Formula & Space group & System & Functional & Net magnetic moment [μB per atom] \\
\hline
YCo$_2$Sb$_2$ & #139 & - & r²SCAN & 0.35 \\
ZrMnRhGe & F-43m & on the lattice of TiMnRhGe & MS2 & 0.00 \\